DFT results

compound & symmetry & functional & result \\
\hline
LiBe2H3I2 & P321 & vdW-DF-cx & cell volume 138.3 Å³; number of formula units Z 1 \\
CaSbO$_2$I & Cmcm & r²SCAN+rVV10 & cell volume (20 atoms) 402.4 Å³ \\